| formula | space group | method | energy above hull (E_hull) [meV per atom] | cohesive energy (E_coh) [eV per atom] | total DOS at the Fermi energy [per eV per atom] | band value of the electronic specific heat coefficient [mJ/(mol K²)] | density ρ [g/cm^3] | DFT+SOC formation energy [eV per atom] |
|---|---|---|---|---|---|---|---|---|
| tetragonal PtPd₉Co₂ | P4/mmm | r2SCAN | 31 | 4.35 | 0.99 | 28.0 | 12.12 | -0.009 |